formula & space group & method & result \\
\hline
rhombohedral CsH$_3$F$_4$ & R$\bar{3}$c & r²SCAN & unit cell volume (hexagonal axes) 723.4 Å³; number of formula units Z 6 \\
eta-Ti$_3$N$_2$ & - & GFN1-xTB (tight binding) & unit cell volume (hexagonal axes, 15 atoms) 163.2 Å³ \\
Ga4BAs3Sb2 & Cm & HSE & unit cell volume 458.6 Å³; number of formula units Z 2 \\
Cs2CaZn2O4 & C2/m & r²SCAN & unit cell volume 315.5 Å³; number of atoms in the cell 18 \\